Simulation summary

r2SCAN+rVV10, averaged at 300 K run on CaFe2O4-type strontium yttrium oxide finished: average effective mass of holes = 3.07 m0